DFT results

[PBEsol] hexagonal close-packed Zn (remark: doubtful): density of states N(E) averaged over approximately EF ± 0.2 eV = 0.175 states/eV per atom, ⟨vF⟩ = 14.66 10⁵ m/s
[r2SCAN] TlTmO2 (R-3m): mean atomic volume = 16.2 Å³/atom
[HSE06@PBE] BePbF4 (Pnma), at 0.5 GPa: calculated energy band gap = 6.62 eV
[r2SCAN] HfPt4 (P4/mmm): magnetization M = 0.00 Bohr magnetons per atom
[PBEsol] NaIn (Fd-3m), (001) in-plane biaxial strain of -1.2%: lowest zone-center optical phonon frequency (negative if imaginary) = 98.65 cm^-1, phonon-limited basal-plane resistivity at room temperature = 26.08 μΩ·cm, phonon-limited resistivity along the c axis at room temperature = 23.19 μΩ·cm, e-ph coupling constant = 0.299, mean free path of electrons at room temperature = 12.56 nm
[r2SCAN+D4] Y2Bi3O6I3 (Fmm2): mass per unit volume = 6.84 g/cm^3, formation energy ΔEcp relative to the most competing phases = 158 meV/atom
[r2SCAN] LiGaSi2O6 (Ibam): mass per unit volume = 2.88 g/cm^3, cohesive energy of the solid = 5.78 eV per atom
[r2SCAN] Lu3HgN (Pm-3m): magnetization M = 0.00 Bohr magnetons per atom
[r2SCAN+U] Cd3Cr2O6 (C2/m): largest site-resolved magnetic moment = 2.47 μ_B, Js = 0.00 T, E(lowest non-FM order) − E(FM) = -1 meV per magnetic atom
[r2SCAN+U] KInTi2O6 (Pmc21): mass per unit volume = 5.07 g/cm^3, formation energy ΔEcp relative to the most competing phases = 108 meV/atom
[PBE] Rb2NaLuCl6 (I4/m): E_form = -2.13 eV per atom
[PBE] FeOs2Be3 (P63/mmc): mass per unit volume = 12.70 g/cm^3, formation energy ΔEcp relative to the most competing phases = -1 meV/atom, cohesive energy of the solid = 5.69 eV per atom, density of states at the Fermi energy = 0.71 per eV per atom